First-principles data

At the r²SCAN+rVV10 with HSE06 band edges level, a vanadium-for-Sn substitution in MgIn₂SnAs₄ (I4̄2m, tetragonal) (in the growth regime where the defect forms most readily) shows a formation energy in the +1 charge state with the Fermi level at the valence band maximum of 1.51 eV, a formation energy in the 0 charge state with the Fermi level at the valence band maximum of 1.68 eV, a formation energy in the -1 charge state with the Fermi level at the valence band maximum of 2.21 eV and a formation energy in the -2 charge state with the Fermi level at the valence band maximum of 4.04 eV.

According to r²SCAN, the Hᵢ-Hᵢ associate in rhombohedral lanthanum aluminate (R3̄c, rhombohedral) has a (2+/0) transition level above the valence band of 2.51 eV.